We ran r2SCAN meta-GGA on Ga3PSe3 in Pmn21 (at 300 K) and found that its lattice thermal conductivity within one 100 nm grain (a) is 8.0 W/(m K), its lattice thermal conductivity within one 100 nm grain (b) is 2.0 W/(m K) and its lattice thermal conductivity within one 100 nm grain (c) is 3.1 W/(m K). When Ca₂MgBiSb in Cmc2₁ (at 300 kelvin) is calculated with r2SCAN+rVV10, the lattice thermal conductivity within one 100 nm grain (a) is 1.1 W/(m K), the lattice thermal conductivity within one 100 nm grain (b) is 0.68 W/(m K) and the lattice thermal conductivity within one 100 nm grain (c) is 0.65 W/(m K). We ran r2SCAN+U on perovskite neodymium chromite (at 300 kelvin) and found that its lattice thermal conductivity within one 100 nm grain (a) is 4.3 W/(m K), its lattice thermal conductivity within one 100 nm grain (b) is 4.7 W/(m K) and its lattice thermal conductivity within one 100 nm grain (c) is 4.6 W/(m K). When titanium pyroarsenate in P2₁/c (at 300 kelvin) is calculated with r2SCAN meta-GGA, the lattice thermal conductivity within one 100 nm grain (a) is 2.8 W/(m K), the lattice thermal conductivity within one 100 nm grain (b) is 1.9 W/(m K) and the lattice thermal conductivity within one 100 nm grain (c) is 2.1 W/(m K). We ran r2SCAN+U on MgMnTeO6 in P312 (at 600 K) and found that its lattice thermal conductivity within one 100 nm grain (a) is 5.7 W/(m K), its lattice thermal conductivity within one 100 nm grain (b) is 5.7 W/(m K) and its lattice thermal conductivity within one 100 nm grain (c) is 2.6 W/(m K). When AgMg₂AlS₄ in I-42m (at 600 kelvin) is calculated with r2SCAN meta-GGA, the lattice thermal conductivity within one 100 nm grain (a) is 1.3 W/(m K), the lattice thermal conductivity within one 100 nm grain (b) is 1.3 W/(m K) and the lattice thermal conductivity within one 100 nm grain (c) is 1.4 W/(m K). When Mg2SnO4 in P4122 (at 300 K) is calculated with r2SCAN meta-GGA, the lattice thermal conductivity within one 100 nm grain (a) is 6.7 W/(m K), the lattice thermal conductivity within one 100 nm grain (b) is 6.7 W/(m K) and the lattice thermal conductivity within one 100 nm grain (c) is 7.3 W/(m K). When Mg₂CdTeSe₂ in Cmc2₁ (at 300 kelvin) is calculated with r2SCAN+rVV10, the lattice thermal conductivity within one 100 nm grain (a) is 1.9 W/(m K), the lattice thermal conductivity within one 100 nm grain (b) is 2.2 W/(m K) and the lattice thermal conductivity within one 100 nm grain (c) is 2.9 W/(m K). We ran r2SCAN meta-GGA on Li6WN4 in P42/nmc (at 600 K) and found that its lattice thermal conductivity within one 100 nm grain (a) is 3.3 W/(m K), its lattice thermal conductivity within one 100 nm grain (b) is 3.3 W/(m K) and its lattice thermal conductivity within one 100 nm grain (c) is 3.7 W/(m K). We ran r2SCAN+rVV10 on InSbSe₄ in P2/m (at 300 kelvin) and found that its lattice thermal conductivity within one 100 nm grain (a) is 0.56 W/(m K), its lattice thermal conductivity within one 100 nm grain (b) is 4.7 W/(m K) and its lattice thermal conductivity within one 100 nm grain (c) is 3.9 W/(m K). We ran r2SCAN meta-GGA on Ba₄InNbO₈ in Cmmm (at 300 kelvin) and found that its lattice thermal conductivity within one 100 nm grain (a) is 2.4 W/(m K), its lattice thermal conductivity within one 100 nm grain (b) is 1.9 W/(m K) and its lattice thermal conductivity within one 100 nm grain (c) is 2.3 W/(m K). We ran r2SCAN meta-GGA on LiMnSb in P4/nmm (at 300 kelvin) and found that its lattice thermal conductivity within one 100 nm grain (a) is 4.7 W/(m K), its lattice thermal conductivity within one 100 nm grain (b) is 4.7 W/(m K) and its lattice thermal conductivity within one 100 nm grain (c) is 2.3 W/(m K). When AlCr₂VO₆ in R3 (at 300 kelvin) is calculated with r2SCAN+U, the lattice thermal conductivity within one 100 nm grain (a) is 14 W/(m K), the lattice thermal conductivity within one 100 nm grain (b) is 14 W/(m K) and the lattice thermal conductivity within one 100 nm grain (c) is 15 W/(m K). We ran r2SCAN+U on FeRuO₄ in I4₁md (at 300 kelvin) and found that its lattice thermal conductivity within one 100 nm grain (a) is 8.8 W/(m K), its lattice thermal conductivity within one 100 nm grain (b) is 8.8 W/(m K) and its lattice thermal conductivity within one 100 nm grain (c) is 9.8 W/(m K). When LiCuO₂ in C2/m (at 300 kelvin) is calculated with r2SCAN meta-GGA, the lattice thermal conductivity within one 100 nm grain (a) is 4.5 W/(m K), the lattice thermal conductivity within one 100 nm grain (b) is 28 W/(m K) and the lattice thermal conductivity within one 100 nm grain (c) is 5.2 W/(m K). We ran r2SCAN+rVV10 on CuSn2As3 in Cc (at 300 K) (remark: metallic, and in good metals electrons carry most of the heat; the lattice part leaves out scattering by electrons, so may be too high) and found that its lattice thermal conductivity within one 100 nm grain (a) is 5.0 W/(m K), its lattice thermal conductivity within one 100 nm grain (b) is 4.7 W/(m K) and its lattice thermal conductivity within one 100 nm grain (c) is 5.1 W/(m K). We ran r2SCAN+rVV10 on RaFe2Se4 in I4/m (at 600 K) and found that its lattice thermal conductivity within one 100 nm grain (a) is 0.34 W/(m K), its lattice thermal conductivity within one 100 nm grain (b) is 0.34 W/(m K) and its lattice thermal conductivity within one 100 nm grain (c) is 1.1 W/(m K). When BiGeSbO6 in P-31c (at 300 K) is calculated with r2SCAN meta-GGA, the lattice thermal conductivity within one 100 nm grain (a) is 5.2 W/(m K), the lattice thermal conductivity within one 100 nm grain (b) is 5.2 W/(m K) and the lattice thermal conductivity within one 100 nm grain (c) is 3.6 W/(m K). When LaCuTeS in P2₁/c (at 300 kelvin) is calculated with r2SCAN meta-GGA, the lattice thermal conductivity within one 100 nm grain (a) is 1.1 W/(m K), the lattice thermal conductivity within one 100 nm grain (b) is 1.6 W/(m K) and the lattice thermal conductivity within one 100 nm grain (c) is 1.2 W/(m K). When Al₄VO₇ in Cmcm (at 300 kelvin) is calculated with r2SCAN+U, the lattice thermal conductivity within one 100 nm grain (a) is 7.8 W/(m K), the lattice thermal conductivity within one 100 nm grain (b) is 8.2 W/(m K) and the lattice thermal conductivity within one 100 nm grain (c) is 13 W/(m K). We ran r2SCAN meta-GGA on Ca2MoO5 in C2 (at 600 K) and found that its lattice thermal conductivity within one 100 nm grain (a) is 2.5 W/(m K), its lattice thermal conductivity within one 100 nm grain (b) is 1.8 W/(m K) and its lattice thermal conductivity within one 100 nm grain (c) is 2.7 W/(m K). We ran r2SCAN meta-GGA on Ba₃Sr₃NbO₈ in R-3m (at 300 kelvin) (remark: metallic, and in good metals electrons carry most of the heat; the lattice part leaves out scattering by electrons, so may be too high) and found that its lattice thermal conductivity within one 100 nm grain (a) is 1.2 W/(m K), its lattice thermal conductivity within one 100 nm grain (b) is 1.2 W/(m K) and its lattice thermal conductivity within one 100 nm grain (c) is 1.3 W/(m K). When SrRuIrO₆ in P312 (at 600 kelvin) is calculated with r2SCAN meta-GGA, the lattice thermal conductivity within one 100 nm grain (a) is 2.9 W/(m K), the lattice thermal conductivity within one 100 nm grain (b) is 2.9 W/(m K) and the lattice thermal conductivity within one 100 nm grain (c) is 1.4 W/(m K). We ran r2SCAN+rVV10 on TlTbS₂ in R-3m (at 300 kelvin) and found that its lattice thermal conductivity within one 100 nm grain (a) is 2.0 W/(m K), its lattice thermal conductivity within one 100 nm grain (b) is 2.0 W/(m K) and its lattice thermal conductivity within one 100 nm grain (c) is 0.90 W/(m K). When Sr₅CaSe₆ in C2/m (at 300 kelvin) is calculated with r2SCAN+rVV10, the lattice thermal conductivity within one 100 nm grain (a) is 5.8 W/(m K), the lattice thermal conductivity within one 100 nm grain (b) is 5.2 W/(m K) and the lattice thermal conductivity within one 100 nm grain (c) is 5.8 W/(m K). When HfSi₂O₆ in C2/c (at 300 kelvin) is calculated with r2SCAN meta-GGA, the lattice thermal conductivity within one 100 nm grain (a) is 5.3 W/(m K), the lattice thermal conductivity within one 100 nm grain (b) is 5.3 W/(m K) and the lattice thermal conductivity within one 100 nm grain (c) is 10 W/(m K). We ran r2SCAN+rVV10 on bismuth triiodide in P-31m (at 300 kelvin) and found that its lattice thermal conductivity within one 100 nm grain (a) is 0.50 W/(m K), its lattice thermal conductivity within one 100 nm grain (b) is 0.50 W/(m K) and its lattice thermal conductivity within one 100 nm grain (c) is 0.37 W/(m K). We ran r2SCAN meta-GGA on YScO₂Te in P2₁/m (at 300 kelvin) and found that its lattice thermal conductivity within one 100 nm grain (a) is 2.7 W/(m K), its lattice thermal conductivity within one 100 nm grain (b) is 6.4 W/(m K) and its lattice thermal conductivity within one 100 nm grain (c) is 4.0 W/(m K). We ran r2SCAN+rVV10 on Cd₂ZnTe₃ in Cc (at 300 kelvin) and found that its lattice thermal conductivity within one 100 nm grain (a) is 1.9 W/(m K), its lattice thermal conductivity within one 100 nm grain (b) is 1.8 W/(m K) and its lattice thermal conductivity within one 100 nm grain (c) is 1.8 W/(m K). We ran r2SCAN meta-GGA on Sr₂P₂S₆ in P2₁/c (at 600 kelvin) and found that its lattice thermal conductivity within one 100 nm grain (a) is 0.70 W/(m K), its lattice thermal conductivity within one 100 nm grain (b) is 0.72 W/(m K) and its lattice thermal conductivity within one 100 nm grain (c) is 0.86 W/(m K). When orthorhombic copper cadmium germanium selenide (at 300 kelvin) is calculated with r2SCAN meta-GGA, the lattice thermal conductivity within one 100 nm grain (a) is 1.8 W/(m K), the lattice thermal conductivity within one 100 nm grain (b) is 1.3 W/(m K) and the lattice thermal conductivity within one 100 nm grain (c) is 1.7 W/(m K). When Cu2ZnSnSe3S in Cm (at 300 K) is calculated with r2SCAN meta-GGA, the lattice thermal conductivity within one 100 nm grain (a) is 2.9 W/(m K), the lattice thermal conductivity within one 100 nm grain (b) is 2.9 W/(m K) and the lattice thermal conductivity within one 100 nm grain (c) is 2.4 W/(m K).